Simulation summary

We ran r2SCAN on the (01-1) surface of La4Cu6MnS10 [P-1] (top layer Cu, then S) and found that its surface energy per unit area is 0.53 J/m^2.

We ran r2SCAN on Y2NiIr [Amm2] and found that its bulk modulus B0 is 97 GPa.